| compound | space group | functional | unit cell volume (20 atoms) [Å³] |
|---|---|---|---|
| Na₃Li₂F₅ | No. 139 | GGA-PBEsol | 217.5 |